Calculated properties

With DFT-r2SCAN, we obtain for PrPt2 (space group Fd-3m) a formation energy of -1.11 eV per atom.